crystal & symmetry & method & calculated bandgap [eV] \\
\hline
KNaMoO2F4 & P4/nmm & HSE06 & 3.34 \\
Ti$_{4}$InSnN$_{2}$ & P$\bar{6}$m2, no. 187 & r2SCAN & 0.00 \\